potassium lithium cadmium sulfide KLiCdS₂ [P2/c, monoclinic] by MACE-MPA-0 (machine-learned potential) -> formation energy per atom -0.94 eV per atom
RbNdS₂ (0001)/cubic HfO₂ (111) heterostructure by r2SCAN+rVV10 with HSE06 band edges (remark: 4f levels left out) -> valence band offset of RbNdS₂ with respect to HfO₂ 4.75 eV, conduction band offset of RbNdS₂ with respect to HfO₂ 2.39 eV
Ag₂CdSiSe₃S (1 0 -1) [Pc, monoclinic] by r²SCAN -> specific surface energy 0.35 J m-2
PdSeBr₂ [P-1, triclinic] by r2SCAN+rVV10 -> formation energy relative to the convex hull 8 meV per atom, E_coh per atom 2.87 eV per atom, crystal density 5.64 g/cc